DFT (r2SCAN) gives NiZnSb (P4/nmm) a cell volume of 99.42 Å³ and a number of atoms in the cell of 6. DFT (PBEsol) predicts that Li<sub>2</sub>NbBiO<sub>6</sub> (R3) has a cell volume (hexagonal axes, 30 atoms) of 353.6 Å³. BLYP predicts that WMoSi4 (C2/m) has a cell volume (12 atoms) of 172.7 Å³. r2SCAN+rVV10 predicts that Cs2Ga2P2S9 (Pmn21) has a cell volume (Z = 2) of 855.9 Å³. DFT (r2SCAN) predicts that KLi<sub>2</sub>AlF<sub>6</sub> (R-3) has a cell volume (hexagonal axes) of 390.6 Å³ and a number of formula units Z of 3. DFT (PBEsol) gives ScInGa2Se6 (P-3m1) a cell volume (Z = 1) of 245.6 Å³ and a volume per atom of 24.56 Å³. r2SCAN+rVV10 gives Sr<sub>3</sub>RhP<sub>2</sub> (Pnma) a cell volume (24 atoms) of 613.4 Å³. DFT (PBEsol) predicts that WTiCrC<sub>3</sub> (P3m1) has a cell volume of 57.68 Å³, a number of atoms in the cell of 6 and a volume per atom of 9.614 Å³. PET-OMAD-S (machine-learned potential) predicts that Cs<sub>2</sub>PdF<sub>6</sub> (Fm-3m) has a cell volume (Z = 4) of 723.6 Å³. DFT (r2SCAN) predicts that ZrSc<sub>5</sub>AlAs<sub>2</sub> (Amm2) has a cell volume (18 atoms) of 375.4 Å³. DFT (r2SCAN) predicts that V<sub>2</sub>PdAg (C2/m) has a cell volume (Z = 2) of 115.6 Å³. DFT (r2SCAN) predicts that CsIr<sub>2</sub>B<sub>2</sub> (I4/mmm) has a cell volume of 206.9 Å³ and a number of formula units Z of 2. DFT (r2SCAN) gives Li14MgO8 (Imm2) a cell volume (Z = 2) of 390.5 Å³. DFT (LDA) gives Fe<sub>3</sub>InAl<sub>2</sub> (P4/mmm) (remark: doubtful: it relaxed to a cell whose proportions differ from the given one's by over 8%) a cell volume of 73.61 Å³ and a number of formula units Z of 1. DFT (r2SCAN) predicts that SrZnSn (P6<sub>3</sub>/mmc) has a cell volume of 341.4 Å³, a number of formula units Z of 4 and a volume per atom of 28.45 Å³. DFT (r2SCAN) gives Sc<sub>2</sub>TcIn (Fm-3m) a cell volume (16 atoms) of 307.2 Å³. EAM (force field) predicts that NiPd (P-3m1) has a cell volume (Z = 2) of 52.78 Å³. DFT (r2SCAN) gives KCuHfS<sub>3</sub> (Cmcm) a cell volume (24 atoms) of 512.2 Å³. BEEF-vdW gives L12 YPt<sub>3</sub> a cell volume (4 atoms) of 71.60 Å³. DFT (PBEsol) gives MnP-type PdGe a cell volume of 126.6 Å³ and a number of formula units Z of 4. MACE-MPA-0 (machine-learned potential) predicts that BaSrYFeO<sub>6</sub> (F-43m) has a cell volume (40 atoms) of 564.0 Å³. DFT (PBEsol) predicts that MgCd<sub>3</sub>O<sub>4</sub> (P-43m) has a cell volume of 120.6 Å³ and a number of formula units Z of 1. Stillinger-Weber (force field) gives ordered ZnS<sub>0.25</sub>Se<sub>0.75</sub> (I-42m) a cell volume of 353.4 Å³ and a number of atoms in the cell of 16. PET-OMat-S (machine-learned potential) gives CdZrCu<sub>4</sub> (F-43m) a cell volume of 351.6 Å³, a number of formula units Z of 4 and a volume per atom of 14.65 Å³. DFT (LDA) predicts that LiHfPtGa (F-43m) has a cell volume (16 atoms) of 237.4 Å³ and a volume per atom of 14.84 Å³. PET-OMAD-S (machine-learned potential) predicts that Pd<sub>7</sub>Tl (I4/mmm) has a cell volume (16 atoms) of 244.5 Å³ and a volume per atom of 15.28 Å³. DFT (LDA) gives SnO (Cmc2<sub>1</sub>) (remark: doubtful: it relaxed to a cell whose proportions differ from the given one's by over 8%) a cell volume (16 atoms) of 259.5 Å³. optB86b-vdW predicts that LiTlP<sub>2</sub>S<sub>6</sub> (P312) has a cell volume of 214.9 Å³, a number of formula units Z of 1 and a volume per atom of 21.49 Å³. PBEsol+D3(BJ) predicts that Al<sub>3</sub>N<sub>2</sub>P (P3m1) has a cell volume of 155.6 Å³ and a number of atoms in the cell of 12. DFT (LDA) gives InB6Sb7 (R3) a cell volume (hexagonal axes, 42 atoms) of 806.4 Å³ and a volume per atom of 19.20 Å³. DFT (r2SCAN) gives YRhNpO6 (P-31c) a cell volume (Z = 2) of 239.0 Å³. MS1 gives AlBP<sub>2</sub> (P3m1) a cell volume (Z = 1) of 64.11 Å³ and a volume per atom of 16.03 Å³.